DFT results

| Formula | Space group | Case | Method | Remark | Result |
|---|---|---|---|---|---|
| La2PdSb2 | P63mc | - | r2SCAN+rVV10 | - | calculated VBM–CBM gap 0.00 eV |
| Fe13Ir3 | Amm2, no. 38 | - | r2SCAN | - | atomic volume 12.4 Å³ per atom |
| La10Bi3Te3 | P-62m, no. 189 | - | r2SCAN+rVV10 | - | plasma frequency 2.62 eV; rms electron group velocity at EF 3.66 ×10⁵ m/s; ρλ 29.1 ×10⁻¹⁶ Ω m²; minimum plasma energy ħω_p 2.07 eV; maximum plasma frequency 3.47 eV; ρλ product along the best axis 18.5 ×10⁻¹⁶ Ω m² |
| CsRb5Au2Br4 | C2/m, no. 12 | - | r2SCAN | - | lowest Γ-point phonon frequency excluding acoustic modes (imaginary reported as negative) 32.38 cm-1; relative permittivity εr (electronic contribution, averaged over directions) 2.783; directionally averaged long-wavelength refractive index 1.668 |
| Cu2ZnGa | Pmmn | - | r2SCAN | - | mean Cu Bader volume 12.5 Å³; mean Zn Bader volume 12.3 Å³; mean Ga Bader volume 13.8 Å³ |
| SrGeI4 | C2/m, no. 12 | - | r2SCAN+rVV10 | - | electron effective mass m* 0.44 m₀ |
| Al2GaAs3 | R3 | on the lattice of Al2GaP3 | HSE06 | - | calculated minimum direct band gap 2.360 eV |
| lithium metaborate (LiBO2) | Pnma, no. 62 | (010) surface plane | r2SCAN+rVV10 | - | surface formation energy 0.41 J/m2 |
| CrWO4 | P21/c, no. 14 | - | r2SCAN+U | - | band gap pressure coefficient -3.3 meV/GPa; calculated change in band gap per unit volumetric strain 0.78 eV; log-log slope of magnetic moment versus volume 0.25; inverse volume compressibility 238 GPa |
| Ca2Pd2Cu | Immm, no. 71 | - | r2SCAN | - | unscreened Drude plasma energy 4.74 eV; lowest principal unscreened plasma frequency 4.17 eV; lowest plasmon energy 7.43 eV; −Re(ε)/Im(ε) at a wavelength of 633 nm 0.28; solar absorptivity of the opaque material 44 %; visible light transmission (VLT) through a 10 nm film 40 % |
| HgCd2Te3 | Cmc21, no. 36 | - | r2SCAN+rVV10 | - | convex hull distance ΔE_hull 8 meV per atom; energy of cohesion 2.21 eV atom⁻¹; density 6.45 g/cm3; spin-orbit-corrected formation energy per atom -0.390 eV atom⁻¹ |
| amorphous Ta63Al24La13 oxide | - | - | r2SCAN+rVV10 | a learned potential made the glass | specific heat capacity in the harmonic approximation at 500 K 0.395 J/g·K; specific heat capacity in the harmonic approximation at 600 K 0.410 J/g·K |